{"formula": "Ba3Er4O9", "sg": "R32", "xc": "PET-OMat corrected by r2SCAN", "absolute value of the average linear CTE (300–1200 K) [10⁻⁶/K]": 11.1}